First-principles data

Compound  Case  Method  Remark  Dopant-induced potential step at the SiO2/Si interface (positive when SiO2 bands rise relative to Si) [eV]
As replacing Si at the interface between Si(001) and SiO2, abrupt interface structure  sheet concentration of 1.69×10¹⁴ atoms/cm²  r²SCAN  includes band bending; an idealized interface; this method failed its lab check  -0.78